Formula; Space group; Case; Functional; Result
Y₄.₅Zr₁.₅FeSb₂; P6̄2m, No. 189; random substitutional alloy; r²SCAN+rVV10; "mean magnitude of m_s(Y) inside atomic spheres 0.17 μB; mean magnitude of m_s(Zr) inside atomic spheres 0.15 μB; mean magnitude of m_s(Fe) inside atomic spheres 2.40 μB"
SiₓCr₁₋ₓSe₂ (x = 0.75); P2₁/c, No. 14; random substitutional alloy; r²SCAN+rVV10; mean magnitude of m_s(Cr) inside atomic spheres 2.23 μB
Lu2Ru1.75Ti0.25O7; Fd-3m; random alloy; r2SCAN; mean magnitude of m_s(Ru) inside atomic spheres 1.18 μB
SnₓW₁₋ₓS₂ (x = 0.952); P3̄m1, No. 164; random substitutional alloy; r²SCAN+rVV10; mean magnitude of m_s(W) inside atomic spheres 0.94 μB